Simulation summary

compound & space group & method & result \\
\hline
C$_{10}$H$_6$Br$_2$ & Pnma & r2SCAN+rVV10 & mean electron mass 2.90 electron masses \\
Cs$_3$Na$_2$PuBr$_9$ & P$\bar{3}$m1 & HSE06 & theoretical band gap 0.96 eV \\